1. monoclinic LiScTiRuO6 (P21, #4): SevenNet-l3i5 (machine-learned potential) unit cell volume (20 atoms) 207.3 Å³, volume per atom 10.37 Å³
2. orthorhombic SrPbHf2O6 (Imm2, #44): PBEsol unit-cell volume (20 atoms) 271.1 Å³, volume per atom 13.55 Å³
3. trigonal PbBiOsO6 (P-31c, #163): r2SCAN unit-cell volume (Z = 2) 269.5 Å³
4. chalcopyrite lithium indium telluride (I-42d, #122): r2SCAN unit-cell volume 534.1 Å³, number of atoms in the cell 16
5. triclinic disilyl telluride (P-1, #2): r2SCAN+rVV10 conventional cell volume 276.7 Å³, number of formula units Z 2
6. orthorhombic MgRuP (Pnma, #62): r2SCAN cell volume V 175.1 Å³, number of atoms in the cell 12
7. HfWRuC (P-6m2): PBEsol unit cell volume (Z = 2) 108.5 Å³
8. monoclinic LiAs3O8 (P2/c, #13): r2SCAN+rVV10 conventional cell volume (Z = 2) 222.0 Å³